| formula | symmetry | case | functional | remark | result |
|---|---|---|---|---|---|
| Nb₆Cr | #12 | uniaxial strain ∥ [100]: +1%, transverse dimensions constant | SevenNet-l3i5 (machine-learned potential) | - | lowest zone-center optical phonon frequency (negative if imaginary) 83.92 cm⁻¹ |
| sodium peroxide (Na₂O₂) | #189 | - | r2SCAN meta-GGA | signs depend on the cell's orientation | linear EO (Pockels) coefficient r11 0.55 pm/V |
| C₈H₅F₃N₂O | #2 | - | r2SCAN+rVV10 | - | effective mass of holes in a direction inclined at 5° to [011] 2.2 m0; effective mass of holes in a direction inclined at 16° to [11̄1] 3.9 m0; hole effective mass at 11° from the normal to the bc plane 6.6 m0 |
| Ba₂Fe₂OS₂F₂ | #139 | - | optB88-vdW | - | magnetization M 0.87 μ_B/atom |
| Y6NpO12 | R-3 | - | r2SCAN meta-GGA | - | first-neighbor distance r(Np–O) 2.07 Å; first-neighbor distance r(Y–O) 2.21 Å |
| GaSe on CdPSe3 | - | - | HSE06 with r2SCAN's spin-orbit shift | - | theoretical band gap of CdPSe₃ 2.368 eV; theoretical band gap of GaSe 2.983 eV |
| WTeS/SnSe₂ heterobilayer | - | - | r2SCAN+rVV10 with HSE06 band edges | - | electron barrier from SnSe₂ into WTeS 0.641 eV |
| Zr₃Fe₂Ga₄ | #12 | - | r2SCAN meta-GGA | - | bulk modulus K 120 GPa |
| PdCu₆Ga | #187 | - | r2SCAN meta-GGA | - | maximum ρλ over the transport axes 11.5 ×10⁻¹⁶ Ω m² |
| Ti₂InB₂ | #65 | - | HSE06 hybrid DFT | - | DOS within ~0.2 eV of E_F 0.299 states/eV per atom |
| maslovite (BiPtTe) | - | - | r2SCAN+rVV10 | - | ħω_p,a 3.91 eV; ω_p (E ∥ b) 3.91 eV; intraband plasma frequency for c-axis polarisation 3.91 eV; largest principal plasma frequency 3.91 eV |
| PbSn₅Br₁₂ | #12 | - | r2SCAN+rVV10 | - | theoretical electronic band gap E_g with SOC included 2.11 eV |
| sodium cuprate(III) (NaCuO₂) | #12 | - | r2SCAN meta-GGA | - | ΔE_hull 0.0 meV/atom; energy of cohesion 3.82 eV per atom; density 4.32 g cm⁻³ |
| MnSnO₄ | #119 | calculated at 600 K | r2SCAN+U | - | median mean free path of heat carriers 16 nm; thermal-conductivity-weighted median phonon group velocity 3.3 km/s; median lifetime of heat-carrying phonons 3.9 ps |
| Ba₃OTe₂ | #164 | - | r2SCAN meta-GGA | - | volume 34.9 Å³ per atom |
| ilmenite magnesium metastannate | - | - | r2SCAN meta-GGA | - | bulk modulus K 160 GPa |